| crystal | symmetry | case | functional | remark | top optical phonon [cm-1] |
|---|---|---|---|---|---|
| Ga₃AlN₄ | Cm | - | PBEsol | without LO-TO splitting | 850 |
| Cd₂Hg₂SSe₃ | P3m1 | - | PBEsol | without LO-TO splitting | 254 |
| CdInSbS | R3m | - | PBEsol | without LO-TO splitting | 268 |
| In₂Ga₃As₃P₂ | R3m | - | PET-OMat-S (machine-learned potential) | without LO-TO splitting | 341 |
| cubic Na₃Sb | Fm3̄m | +0.5% uniaxial deformation along [001] | PBEsol | without LO-TO splitting | 167 |
| Mn₂Pd₅Co | P3m1 | - | SevenNet-l3i5 (machine-learned potential) | without LO-TO splitting | 326 |
| In₄AlAs₅ | Imm2 | - | r2SCAN | without LO-TO splitting | 341 |
| CsCaClBr₂ | Cmcm | - | r2SCAN | without LO-TO splitting | 224 |